Ce3O2Se3(112) surface (I4/mmm, No. 139); r²SCAN; surface energy 0.66 J/m²